Simulation summary

* PaLi2NaS4 [P2/m, #10]: r²SCAN mean atoms-in-molecules (AIM) charge on Na 0.85 e, mean atoms-in-molecules (AIM) charge on Li 0.91 e, mean atoms-in-molecules (AIM) charge on Pa 2.34 e, mean atoms-in-molecules (AIM) charge on S -1.25 e
* Pt8Pd3Rh [P1, #1]: r²SCAN mean atoms-in-molecules (AIM) charge on Rh 0.27 e, mean atoms-in-molecules (AIM) charge on Pd 0.13 e, mean atoms-in-molecules (AIM) charge on Pt -0.08 e
* PtPd3B [Immm, #71]: r²SCAN mean atoms-in-molecules (AIM) charge on Pd -0.04 e, mean atoms-in-molecules (AIM) charge on Pt -0.35 e, mean atoms-in-molecules (AIM) charge on B 0.47 e
* GdCu3O6H6Cl3 [P-3m1, #164]: r2SCAN+U mean atoms-in-molecules (AIM) charge on Gd 2.26 e, mean atoms-in-molecules (AIM) charge on Cu 1.24 e, mean atoms-in-molecules (AIM) charge on O -1.23 e, mean atoms-in-molecules (AIM) charge on H 0.61 e, mean atoms-in-molecules (AIM) charge on Cl -0.75 e
* La2CoPtGe4 [Amm2]: r²SCAN mean atoms-in-molecules (AIM) charge on La 1.56 e, mean atoms-in-molecules (AIM) charge on Co -0.35 e, mean atoms-in-molecules (AIM) charge on Pt -1.27 e, mean atoms-in-molecules (AIM) charge on Ge -0.37 e
* MnCr5Nb6 [Immm, #71]: r²SCAN mean atoms-in-molecules (AIM) charge on Nb 0.41 e, mean atoms-in-molecules (AIM) charge on Cr -0.33 e, mean atoms-in-molecules (AIM) charge on Mn -0.77 e
* Ti3Na2O7 [P2_1/m, #11]: r²SCAN mean atoms-in-molecules (AIM) charge on Na 0.89 e, mean atoms-in-molecules (AIM) charge on Ti 2.30 e, mean atoms-in-molecules (AIM) charge on O -1.24 e
* KFePO4 [P21/c]: r2SCAN+U mean atoms-in-molecules (AIM) charge on K 0.88 e, mean atoms-in-molecules (AIM) charge on Fe 1.48 e, mean atoms-in-molecules (AIM) charge on P 3.86 e, mean atoms-in-molecules (AIM) charge on O -1.56 e
* LiBr7 [P-1]: r2SCAN+rVV10 mean atoms-in-molecules (AIM) charge on Li 0.91 e, mean atoms-in-molecules (AIM) charge on Br -0.13 e
* Pt2Zn2O7 [Fd-3m, #227]: r²SCAN mean atoms-in-molecules (AIM) charge on Zn 1.41 e, mean atoms-in-molecules (AIM) charge on Pt 1.84 e, mean atoms-in-molecules (AIM) charge on O -0.93 e
* TiPtLi4O6 [C2, #5]: r²SCAN mean atoms-in-molecules (AIM) charge on Li 0.90 e, mean atoms-in-molecules (AIM) charge on Pt 1.49 e, mean atoms-in-molecules (AIM) charge on Ti 2.32 e, mean atoms-in-molecules (AIM) charge on O -1.24 e
* OsSc3C3 [Cmcm, #63]: r²SCAN mean atoms-in-molecules (AIM) charge on Sc 1.69 e, mean atoms-in-molecules (AIM) charge on Os -0.08 e, mean atoms-in-molecules (AIM) charge on C -1.67 e
* Cs8BeZr6Br20 [Fm-3m]: r2SCAN+rVV10 mean atoms-in-molecules (AIM) charge on Cs 0.85 e, mean atoms-in-molecules (AIM) charge on Be -1.40 e, mean atoms-in-molecules (AIM) charge on Zr 1.56 e, mean atoms-in-molecules (AIM) charge on Br -0.74 e
* ZrCuFrSe3 [Cmcm, #63]: r2SCAN+rVV10 mean atoms-in-molecules (AIM) charge on Fr 0.81 e, mean atoms-in-molecules (AIM) charge on Cu 0.34 e, mean atoms-in-molecules (AIM) charge on Zr 2.03 e, mean atoms-in-molecules (AIM) charge on Se -1.06 e
* KPuO2(NO3)3 [C2/c]: r2SCAN+U mean atoms-in-molecules (AIM) charge on K 0.92 e, mean atoms-in-molecules (AIM) charge on Pu 2.75 e, mean atoms-in-molecules (AIM) charge on N 0.89 e, mean atoms-in-molecules (AIM) charge on O -0.58 e
* Ru4CrTi3 [P4/mmm, #123]: r²SCAN mean atoms-in-molecules (AIM) charge on Ti 1.45 e, mean atoms-in-molecules (AIM) charge on Cr 0.83 e, mean atoms-in-molecules (AIM) charge on Ru -1.30 e
* B2 PtZr: r²SCAN mean atoms-in-molecules (AIM) charge on Zr 1.73 e, mean atoms-in-molecules (AIM) charge on Pt -1.73 e
* SrSe3 [P-42_1m, #113]: r2SCAN+rVV10 mean atoms-in-molecules (AIM) charge on Sr 1.53 e, mean atoms-in-molecules (AIM) charge on Se -0.51 e
* Ag2CuMg [Fm-3m, #225]: r²SCAN mean atoms-in-molecules (AIM) charge on Mg 1.59 e, mean atoms-in-molecules (AIM) charge on Cu -0.11 e, mean atoms-in-molecules (AIM) charge on Ag -0.74 e
* BaLi2SiS4 [I-42m, #121]: r²SCAN mean atoms-in-molecules (AIM) charge on Li 0.90 e, mean atoms-in-molecules (AIM) charge on Ba 1.51 e, mean atoms-in-molecules (AIM) charge on Si 2.71 e, mean atoms-in-molecules (AIM) charge on S -1.50 e
* TlK4F5 [Immm, #71]: r²SCAN mean atoms-in-molecules (AIM) charge on K 0.87 e, mean atoms-in-molecules (AIM) charge on Tl 0.81 e, mean atoms-in-molecules (AIM) charge on F -0.86 e
* LaAgS2O8 [P-1, #2]: r²SCAN mean atoms-in-molecules (AIM) charge on Ag 0.81 e, mean atoms-in-molecules (AIM) charge on La 2.35 e, mean atoms-in-molecules (AIM) charge on S 4.07 e, mean atoms-in-molecules (AIM) charge on O -1.41 e
* Eu3Mn2CmO8 [Amm2, #38]: r2SCAN+U mean atoms-in-molecules (AIM) charge on Eu 1.80 e, mean atoms-in-molecules (AIM) charge on Mn 1.76 e, average Bader charge of Cm 2.08 e, mean atoms-in-molecules (AIM) charge on O -1.37 e
* Ta2TiGe2 [P4/mbm, #127]: r²SCAN mean atoms-in-molecules (AIM) charge on Ti 1.20 e, mean atoms-in-molecules (AIM) charge on Ta 0.74 e, mean atoms-in-molecules (AIM) charge on Ge -1.34 e